Task: estimate the r2SCAN+U result for PuNpK2Br8 (P-1).
Answer: volume of the unit cell (Z = 1) 471.1 Å³